We ran r2SCAN+rVV10 on Cs3Pr2TbTe6 (cesium praseodymium terbium telluride) [C2/m, #12] and found that its nearest neighbours (Tb–Te) is 3.12 Å, its nearest neighbours (Pr–Te) is 3.21 Å and its nearest neighbours (Cs–Te) is 3.77 Å.